[r2SCAN+rVV10] Sr3Si2As4 in C2/c, #15: n(Si 3p) per atom summed over filled states = 2.5, n(As 4s) per atom summed over filled states = 1.7, centre of gravity of the occupied As 4s states with respect to the top of the valence band = -9.84 eV, n(As 4p) per atom summed over filled states = 4.4, centre of gravity of the occupied As 4p states with respect to the top of the valence band = -1.70 eV
[r2SCAN] Sc2AuGa3 in Pmm2, #25: n(Sc 3d) per atom summed over filled states = 1.9, occupied Sc 3d band center relative to the Fermi level = -1.99 eV, n(Au 5d) per atom summed over filled states = 9.5, occupied Au 5d band center relative to the Fermi level = -5.39 eV, n(Ga 4s) per atom summed over filled states = 1.1, occupied Ga 4s band center relative to the Fermi level = -7.12 eV